Calculated properties

crystal  symmetry  system  functional  remark  result  observed
CsICl2(11-20) (R-3m)/P(010) (Cmce)  -  -  r2SCAN+rVV10 with HSE06 band edges  -  valence band offset (CsICl2 relative to P) -1.87 eV; conduction band offset (CsICl2 relative to P) 0.948 eV  -
zinc blende MnS  -  -  HSE06+D3  -  computed band gap E_g 3.34 eV  -
BeCuInSe3  Cm, monoclinic  -  PET-OMAD-S (machine-learned potential)  -  volume per atom 21.4 Å³/atom  -
Ca2InGa3Al4  P-4m2  -  r2SCAN  -  plasma frequency 4.70 eV; root-mean-square Fermi velocity 8.56 ×10⁵ m/s; interconnect figure of merit ρλ 21.3 ×10⁻¹⁶ Ω m²; min. plasma freq. 1.91 eV; maximum plasma energy ħω_p 5.60 eV; product of resistivity and electron mean free path along the most favourable axis 15.5 ×10⁻¹⁶ Ω m²  -
AgVP2S6  P2/c, monoclinic  -  r2SCAN  -  mean V spin magnetic moment including the spin polarization it induces 1.79 μB  -
Ca6Pb2N  Fm-3m, cubic  -  r2SCAN  -  mean Ca Bader volume 16.5 Å^3; mean Pb Bader volume 60.1 Å^3; mean N Bader volume 18.9 Å^3  -
CaIr2Ge2  I4/mmm, tetragonal  -  r2SCAN  -  imaginary part of the interband dielectric function at 0.5 eV 10; imaginary part of the interband dielectric function at 0.75 eV 13; imaginary part of the interband dielectric function at 1 eV 18; imaginary part of the interband dielectric function at 1.25 eV 15; imaginary part of the interband dielectric function at 1.5 eV 15; imaginary part of the interband dielectric function at 2 eV 14  -
cubic GaP  -  Si substitutional on Ga paired with an O substitutional on P (Si_Ga–O_P)  HSE06  -  trap level E_t − E_v (2+/0) 0.91 eV; trap depth E_c − E_t (2+/0) 1.32 eV  -
CrMo2O6  P4_2/mnm, tetragonal  -  r2SCAN+U  -  ρ 5.75 g cm⁻³; energy relative to the most stable decomposition products 4 meV atom⁻¹  -
Y2Ga3Al3  R-3m, rhombohedral  -  r2SCAN  -  Al 3p electron count per atom (filled states) 2.1; Al 3p-band center vs. E_F (occupied states) -3.37 eV  -
Re2SiP2  P-4c2, tetragonal  -  r2SCAN  -  volume per atom 14.1 Å³/atom  -
Ba2Al6O11  Pnnm, orthorhombic  (001)-oriented surface, AlO2 (out of AlO4) termination above Ba4Al2O6, from the bulk band edges  HSE06  -  E_vac − E_CBM 0.10 eV  -
CS2  P63/mmc  at 1.5 GPa  rVV10  -  volume per atom 14.0 Å³/atom  -
MgCdGe2As4  I-4, tetragonal  -  r2SCAN0  -  computed band gap E_g 1.88 eV  -
HfO2(001) (P4_2/nmc)/K2HgO2(001) (I4/mmm)  -  -  r2SCAN+rVV10 with HSE06 band edges  -  valence band offset (HfO2 relative to K2HgO2) -4.70 eV; conduction band offset (HfO2 relative to K2HgO2) -1.68 eV  -
defect chalcopyrite HgGa2S4  -  evaluated at temperature T = 300 K  r2SCAN  -  upper cut-off frequency enclosing 50% of the integrated spectral thermal conductivity κ(ω) for 100 nm grains 43 cm⁻¹; upper cut-off frequency enclosing 90% of the integrated spectral thermal conductivity κ(ω) for 100 nm grains 121 cm⁻¹  -
AgCu3Al4Se8  P1, triclinic  -  r2SCAN+rVV10  -  bulk modulus B_0 72 GPa  -
InSiTe3  P-31m, trigonal  Rh substitutional on Te (Rh_Te), with 16.7% rhodium  r2SCAN+D3(BJ)  -  mean shortest interatomic distance from the doping site 2.284 angstrom; volume change per atom -15.80 %  -
MgRh4Zn5  C2/m, monoclinic  -  r2SCAN  -  Rh–Zn nearest-neighbor distance 2.53 angstrom; Mg–Zn nearest-neighbor distance 2.61 angstrom  -
Ti2GaN  R3m  -  r2SCAN  -  lowest q = 0 optical phonon frequency ν_opt (minus sign if imaginary) 122.2 cm⁻¹  -
K2PdO3  C2/m, monoclinic  -  PBEsol  -  E_form -0.95 eV per atom  -
Ba2Au5As3  P-4m2  -  PBEsol  doubtful: it relaxed to a cell whose proportions differ from the given one's by over 8%  average DOS within approximately ±0.4 eV of the Fermi level 0.328 states/eV per atom  -
KAl2Br7  P2_1/c, monoclinic  -  r2SCAN+rVV10  -  stiffness coefficient c11 18.7 GPa; stiffness coefficient c12 4.6 GPa; stiffness coefficient c13 7.2 GPa; stiffness coefficient c22 16.2 GPa; stiffness coefficient c23 8.3 GPa; stiffness coefficient c33 21.8 GPa  -
szomolnokite (FeSO4·H2O)  C2/c, monoclinic  -  r2SCAN+U  -  E_form -1.48 eV per atom  formation enthalpy -1243.7 kJ/mol for FeSO4(H2O) (298 K)